r2SCAN+rVV10 shifted to the HSE06 gap predicts that BaSrTiS4 (P21/m) has a refractive index at 589 nm (at 23° from c) of 2.42, a refractive index at 589 nm (along b) of 2.43 and a refractive index at 589 nm (at 41° from a) of 2.45.
r2SCAN with HSE06 band edges gives Zn incorporated on the Ga sublattice (Zn$_\text{Ga}$) in ordered inverse spinel Ga$_2$MgO$_4$ (P4$_1$22) (4c position, (x, y, z) = (0.25, 0.25, 0.38)) (remark: further charges may be stable) a unpaired electrons (charge 0) of 1 and a unpaired electrons (charge -1) of 0.00.
r²SCAN predicts that Ca2Gd3Bi3TeO13 (C2/m) has a mean surface energy of the equilibrium shape of 0.47 J/m², a share of the equilibrium shape on its main form of face of 41 %, a flatness of the equilibrium shape of 1.25, an elongation of the equilibrium shape of 1.68, a sphericity of the equilibrium shape of 0.81 and a formation energy of a 5 nm particle of -2.392 eV per atom.
r2SCAN with HSE06 band edges gives In incorporated on the Sn sublattice (In$_\text{Sn}$) in Sn$_2$TiO$_4$ (P4$_2$/mbc) an emission width at 300 K (electron capture at charge 0) of 0.47 eV.
r²SCAN gives In$_3$Tm$_5$ (P6$_3$/mcm) a width of hyperbolic range of 0.00 eV and a mean interband ε2 from 800 to 2500 nm of 31.
r2SCAN+rVV10 gives the 119Sn Mössbauer spectrum of Cd2SnAs4 (Pnma) an isomer shift against CaSnO3 or SnO2 (Sn) of 1.89 mm/s, a quadrupole splitting (Sn) of 0.22 mm/s, a field gradient Vzz (Sn) of -2.61 ×10²¹ V/m² and a field gradient's asymmetry (Sn) of 0.18.
PET-OMat-S (machine-learned potential) gives NbAu3 (P4/mmm) a lowest optical phonon at the zone centre (negative if imaginary) of 54.97 cm⁻¹.
r2SCAN+U predicts that ZnNiGaO4 (C2/c) has an electrons per atom (filled shells, Zn 3d) of 9.9, a band centre from the valence band top (filled shells, Zn 3d) of -4.93 eV, an electrons per atom (filled shells, Ni 3d) of 8.1, a band centre from the valence band top (filled shells, Ni 3d) of -3.54 eV, an electrons per atom (filled shells, Ga 4s) of 0.5 and a band centre from the valence band top (filled shells, Ga 4s) of -6.27 eV.
r²SCAN gives LaZr2Rh2 (I4/mmm) a states at the Fermi level per eV per atom of its element (La 5d) of 0.83, a states at the Fermi level per eV per atom of its element (La 4f) of 0.063, a states at the Fermi level per eV per atom of its element (Zr 4d) of 0.77 and a states at the Fermi level per eV per atom of its element (Rh 4d) of 0.18.
r²SCAN gives Sr2Mo2N5 (Pmm2) an absorption of a small sphere in water (400 to 700 nm) of 8.5 μm²/μm³ and an absorption of a small sphere in water (700 to 1350 nm) of 4.0 μm²/μm³.
r2SCAN+U+rVV10 gives V(C$_4$O$_4$)F·2H$_2$O (P2$_1$/c) a net magnetic moment of 0.0 μB/atom.
r2SCAN+rVV10 gives rhombohedral molybdenum disulfide (0001) on top of indium monoselenide (0001) (P6$_3$/mmc) a work of separation of 0.27 J/m², a shortest distance across of 3.40 Å and an interface dipole of 0.01 eV.
r2SCAN+rVV10 predicts that ZnCuAgSiTe$_4$ (I-4) has an electrons per atom (filled shells, Ag 4d) of 9.9, a band centre from the valence band top (filled shells, Ag 4d) of -4.34 eV, an electrons per atom (filled shells, Cu 3d) of 9.8, a band centre from the valence band top (filled shells, Cu 3d) of -2.38 eV, an electrons per atom (filled shells, Zn 3d) of 10 and a band centre from the valence band top (filled shells, Zn 3d) of -7.57 eV.
r2SCAN+rVV10 gives tetragonal tantalum phosphide (101) on top of rhombohedral aluminum carbide (0001) a shortest distance across of 2.42 Å and an interface dipole of 1.31 eV.
r²SCAN gives Ga$_3$Au$_6$Sr$_2$ (R-3c) an elastic constant (C11) of 125 GPa, an elastic constant (C12) of 68.4 GPa, an elastic constant (C13) of 76.1 GPa, an elastic constant (C33) of 114 GPa, an elastic constant (C44) of 31.9 GPa and an elastic constant (C14) of -8.1 GPa.
r2SCAN+rVV10 predicts that hexagonal rhodium monotelluride (10-11) on top of orthorhombic Cu$_2$MgSiSe$_4$(010) has a shortest distance across of 2.48 Å.
r²SCAN predicts that PtNi$_4$Sc (F-43m) has a net magnetic moment of 0.3 μB/atom.
r2SCAN+rVV10 predicts that MgY$_4$Te$_5$ (I4/m) has a mean Bader charge (Y) of 1.63 e, a mean Bader charge (Mg) of 1.60 e and a mean Bader charge (Te) of -1.63 e.
r²SCAN gives Ir$_2$Nb$_2$La (I4/mmm) a unscreened plasma energy of free electrons of 4.58 eV, a least unscreened plasma energy over polarisations of 3.55 eV, a lowest plasmon of 13.23 eV, a sunlight absorbed by an opaque piece of 46 %, a daylight through a 10 nm film of 20 % and a width of hyperbolic range of 0.00 eV.
r2SCAN with spin–orbit coupling predicts that electrons in BaSrO2 (P4/mmm) has a Seebeck coefficient at 300 K (doping 1e+18 per cm³) of -511 μV/K, a Seebeck coefficient at 300 K (doping 1e+19 per cm³) of -316 μV/K, a Seebeck coefficient at 300 K (doping 1e+20 per cm³) of -140 μV/K and a Seebeck coefficient at 300 K (doping 1e+21 per cm³) of -36 μV/K.
r²SCAN gives CuRh(SO4)2 (C2/m) a states at the Fermi level of 0.086 per eV per atom.
HSE06 gives O on Se's site next to P on Se's site in 2H-WSe2 (P63/mmc) a binding energy (positive if they attract) (Fermi level at the valence band's top) of 0.02 eV, a binding energy (positive if they attract) (Fermi level at mid-gap) of 0.05 eV, a binding energy (positive if they attract) (Fermi level at the conduction band's bottom) of 0.05 eV and a binding energy (positive if they attract) (between neutral defects) of 0.02 eV.
r²SCAN predicts that MgAl2TiN4 (Pmn21) has a volume of 11 Å³/atom.
r2SCAN+rVV10 gives Bi$_2$PtPdBa (P2$_1$/m) an electrons per atom (filled shells, Ba 5p) of 6.0, a band centre from the Fermi level (filled shells, Ba 5p) of -13.68 eV, an electrons per atom (filled shells, Pd 4d) of 9.4, a band centre from the Fermi level (filled shells, Pd 4d) of -2.79 eV, an electrons per atom (filled shells, Pt 5d) of 9.2 and a band centre from the Fermi level (filled shells, Pt 5d) of -3.25 eV.
r2SCAN+rVV10 gives C$_{12}$H$_{24}$Cl$_2$CuN$_4$O$_{18}$Sr$_2$ (P-1) an elastic constant (C44) of 9.8 GPa, an elastic constant (C55) of 13.6 GPa, an elastic constant (C66) of 12.9 GPa, an elastic constant (C14) of 0.1 GPa, an elastic constant (C15) of 4.9 GPa and an elastic constant (C16) of 4.6 GPa.
r2SCAN+U+rVV10 predicts that RhNiRbCl$_6$ (P312) has an other spins edge below the valence band top of 0.00 eV and an other spins edge above the conduction band bottom of 0.02 eV.
r2SCAN+SOC gives GeSiC(110) (I4$_1$md) (d$_{slab}$ = 14.2 Å) a calculated smallest direct gap of 0.212 eV.
r2SCAN+rVV10 predicts that Bi$_3$Ba$_8$SbBr$_4$ (R-3m) has a quadrupole coupling size (Sb) of 81.9 MHz and a highest NQR line (Sb) of 24.6 MHz.
r²SCAN predicts that MoNd$_2$O$_6$ (I4$_1$/acd) has a hole mass (in the ab plane) of 1.6 m_e.
N12 gives Au incorporated on the Pd sublattice (Au$_\text{Pd}$) in Ag$_2$PdCa$_3$ (P4/mmm) (substituted fraction x = 1/4) a density of states within about 0.4 eV of the Fermi level of 0.581 states/eV per atom.
r2SCAN with spin–orbit coupling predicts that holes in DyBa$_2$SbO$_6$ (Fm-3m) has a Seebeck coefficient at 900 K (doping 1e+18 per cm³) of 848 μV/K, a Seebeck coefficient at 900 K (doping 1e+19 per cm³) of 650 μV/K, a Seebeck coefficient at 900 K (doping 1e+20 per cm³) of 452 μV/K and a Seebeck coefficient at 900 K (doping 1e+21 per cm³) of 253 μV/K.
r2SCAN+U gives Sn$_2$FeF$_{11}$ (Ibam) a Neel temperature of 13 K, a mean field temperature of 20 K, a Curie Weiss temperature of -21 K, a magnon bandwidth of 2.1 meV, a fastest magnon speed of 1.2 km/s and a slowest magnon speed of 0.76 km/s.